Simulation summary

Formula & Space group & System & Method & Remark & Result \\
\hline
Ca2Nb3O8 & C2/m & neutral Ca vacancy, 26-atom cell & DFT-HSE06 & - & N(E) within ~0.4 eV of E_F 0.002 states/eV per atom \\
ReO3-type ferric fluoride & Pm-3m & spins parallel & DFT-PBEsol & doubtful & N(E) within ~0.4 eV of E_F 0.370 states/eV per atom \\
HfRh4Zn2Ga & P4/mmm & neutral vacancy on the Hf sublattice, 32-atom cell & vdW-DF2 & - & N(E) within ~0.4 eV of E_F 0.396 states/eV per atom \\
CuGe2As3 & Cm & - & vdW-DF3-opt1 & - & N(E) within ~0.4 eV of E_F 0.145 states/eV per atom \\
Ir3Ni5Si8 & Cm & neutral vacancy on the Si sublattice (site 5 of 6), 32-atom cell & DFT-r2SCAN & - & N(E) within ~0.4 eV of E_F 0.273 states/eV per atom \\
D022 titanium trialuminide & - & substitutional As on the Al site (site 1 of 2), 1 in 27 & DFT-r2SCAN & - & N(E) within ~0.4 eV of E_F 0.355 states/eV per atom \\
Y8GeTe3Se3 & R-3m & - & DFT-PBEsol & - & N(E) within ~0.4 eV of E_F 0.450 states/eV per atom \\
Au6Mn5 & Immm & at 4 GPa & DFT-PBEsol & - & N(E) within ~0.4 eV of E_F 0.563 states/eV per atom; degree of spin polarisation around E_F 2.74 %; largest atomic spin magnetic moment 3.687 μ_B \\
Hf4NbWN6 & Amm2 & - & DFT-PBEsol & - & N(E) within ~0.4 eV of E_F 0.325 states/eV per atom; Hill shear modulus 174.2 GPa; modulus of elasticity (Hill average) 438.7 GPa; Voigt-Reuss-Hill Poisson ratio ν_VRH 0.259; polycrystalline longitudinal sound velocity 6.282 km s⁻¹; transverse wave speed c_T in a polycrystalline solid 3.581 km s⁻¹ \\
ordered NbMo2.5W2.5 & P2/c & +1% biaxial strain in the (001) plane & r2SCAN+SOC & - & N(E) within ~0.4 eV of E_F 0.456 states/eV per atom \\
NiIn4 & R-3m & - & vdW-DF3-opt1 & - & N(E) within ~0.4 eV of E_F 0.494 states/eV per atom \\
Ta3W3Mo & R3m & substitutional Re on the Mo site, 1 in 4 & TM & - & N(E) within ~0.4 eV of E_F 0.584 states/eV per atom \\